## monoclinic YAg5 intermetallic [C2/m]
r2SCAN results
spectral extent of optical hyperbolicity: 0.00 eV
average interband ε₂ between 800 and 2500 nm: 32

## NaBi(SO4)2 [P21/m]
r2SCAN results
m*_DOS (electrons): 1.4 m_e
effective density of states in the conduction band at 300 K: 4.2e+19 per cm³
energy separation between the two lowest conduction bands: 0.32 eV
hole effective mass mh*: 3.1 m_e
density of states effective mass of holes: 7.5 m_e
valence band effective density of states Nv at 300 K: 5.1e+20 per cm³